First-principles data

Ni2Al3Si (space group P4/nmm, no. 129) by r2SCAN -> unit cell volume 172.6 Å³, number of formula units Z 2
Heusler Pd2ZrSn by HSE06+D3 -> volume of the unit cell (Z = 4) 271.7 Å³
Ti3SnO8 (space group P2/m, no. 10) by B3LYP -> cell volume 145.6 Å³, number of formula units Z 1, volume per atom 12.13 Å³
Mn4S3Te (space group Cm, no. 8) by PET-OMat-S (machine-learned potential) (remark: not the ground state) -> conventional cell volume 391.0 Å³, number of atoms in the cell 16